{"formula": "rubidium potassium silver oxide Rb₃K₃Ag₂O₂", "sg": "P4mm", "xc": "PBE", "unit cell volume (10 atoms) [Å³]": 339.7, "volume per atom [Å³]": 33.97}
{"formula": "intermetallic Fe₂Co₃Pt₅", "sg": "P4/mmm", "xc": "PET-OMat-S (machine-learned potential)", "unit cell volume (Z = 1) [Å³]": 136.7}
{"formula": "nickel disulphide", "sg": "P3̄m1", "xc": "LDA", "remark": "doubtful: it relaxed to a cell whose proportions differ from the given one's by over 8%", "unit cell volume [Å³]": 41.93, "number of atoms in the cell": 3}
{"formula": "Ag2Ni5", "sg": "I4/mmm", "xc": "PBEsol", "unit cell volume [Å³]": 170.4, "number of atoms in the cell": 14, "volume per atom [Å³]": 12.17}
{"formula": "CdPbSSe", "sg": "R3m", "xc": "PET-OMAD-S (machine-learned potential)", "unit cell volume (hexagonal axes) [Å³]": 286.1, "number of atoms in the cell": 12}
{"formula": "rubidium erbium iron arsenide RbErFe₄As₄", "sg": "Cmmm", "xc": "PBE", "unit cell volume (Z = 2) [Å³]": 354.8}
{"formula": "MgCd2C3N6", "sg": "C2/m", "xc": "PBEsol", "unit cell volume (24 atoms) [Å³]": 295.5}
{"formula": "intermetallic ZrTaCu₂", "sg": "P6̄m2", "xc": "PBEsol", "unit cell volume (Z = 1) [Å³]": 63.19}
{"formula": "potassium orthotungstate", "sg": "C2/m", "xc": "r2SCAN+rVV10", "unit cell volume (28 atoms) [Å³]": 497.0}
{"formula": "wurtzite cadmium(II) telluride", "xc": "PET-OMat-S (machine-learned potential)", "unit cell volume [Å³]": 145.5, "number of atoms in the cell": 4}
{"formula": "Ta2V3Ge", "sg": "P63/mmc", "xc": "r2SCAN", "unit cell volume (Z = 2) [Å³]": 179.0, "volume per atom [Å³]": 14.92}
{"formula": "intermetallic PtPd₃", "sg": "Cmmm", "xc": "PET-OMAD-S (machine-learned potential)", "unit cell volume (Z = 2) [Å³]": 116.9}
{"formula": "LaCeH6", "sg": "R-3m", "xc": "MACE-MPA-0 (machine-learned potential)", "unit cell volume (hexagonal axes) [Å³]": 247.7, "number of formula units Z": 3, "volume per atom [Å³]": 10.32}
{"formula": "PbGeTeO₆", "sg": "P312", "xc": "r2SCAN+rVV10", "unit cell volume (Z = 1) [Å³]": 122.0}
{"formula": "silver iridium sulfide AgIrS₂", "sg": "P3̄m1", "xc": "MACE-MPA-0+D3(BJ) (machine-learned potential)", "unit cell volume [Å³]": 69.07, "number of formula units Z": 1}
{"formula": "magnesium mercury beryllium sulfide MgHgBeS₃", "sg": "Imm2", "xc": "PET-OMAD-S (machine-learned potential)", "unit cell volume [Å³]": 242.4, "number of atoms in the cell": 12}
{"formula": "hafnium titanate", "sg": "I4̄m2", "xc": "PBEsol+U", "unit cell volume [Å³]": 153.9, "number of atoms in the cell": 12}
{"formula": "yttrium magnesium silicide YMg₂Si₂", "sg": "C2/m", "xc": "r2SCAN", "unit cell volume [Å³]": 201.2, "number of formula units Z": 2}
{"formula": "Ge5Si2C3", "sg": "R3m", "xc": "PET-OMat-S (machine-learned potential)", "unit cell volume (hexagonal axes, 30 atoms) [Å³]": 462.7}
{"formula": "rhenium platinum sulfide RePtS₄", "sg": "P2/m", "xc": "PBE+D3(BJ)", "unit cell volume [Å³]": 104.6, "number of formula units Z": 1}
{"formula": "rocksalt lithium hydride", "xc": "vdW-DF-cx", "unit cell volume [Å³]": 66.56, "number of formula units Z": 4}
{"formula": "intermetallic LaY", "sg": "Pmmn", "xc": "r2SCAN", "unit cell volume [Å³]": 425.3, "number of formula units Z": 6}
{"formula": "Pt₂GeSi", "sg": "Pmma", "xc": "PBEsol", "unit cell volume [Å³]": 120.5, "number of formula units Z": 2, "volume per atom [Å³]": 15.06}
{"formula": "Al₃P₂As", "sg": "Imm2", "xc": "PBEsol", "unit cell volume (Z = 2) [Å³]": 254.9, "volume per atom [Å³]": 21.24}